Calculated properties

1. SnLi$_2$GeSe$_4$ (Cm): r2SCAN+rVV10 unit cell volume (16 atoms) 387.5 Å³, volume per atom 24.22 Å³
2. Zn$_3$HgPbS$_5$ (R3m): PBEsol unit cell volume (hexagonal axes) 684.1 Å³, number of atoms in the cell 30
3. RbMgBi (P4/nmm): r2SCAN+rVV10 unit cell volume (6 atoms) 211.1 Å³, volume per atom 35.18 Å³
4. Ga$_5$InBSb$_7$ (R3m): r2SCAN unit cell volume (hexagonal axes, 42 atoms) 1186 Å³
5. Al$_5$GaAs$_4$Sb$_2$ (Cm): optPBE-vdW unit cell volume (24 atoms) 624.2 Å³, volume per atom 26.01 Å³
6. Hg$_7$S$_5$Se$_2$ (R3m): PBEsol unit cell volume (hexagonal axes) 1112 Å³, number of atoms in the cell 42
7. AlGaBi$_2$Sb$_4$ (I$\bar{4}$2m): PET-MAD-S 1.6 (machine-learned potential) unit cell volume 571.2 Å³, number of formula units Z 2
8. PtPd$_2$Cs$_2$Se$_4$ (Fmmm): r2SCAN unit cell volume 1068 Å³, number of atoms in the cell 36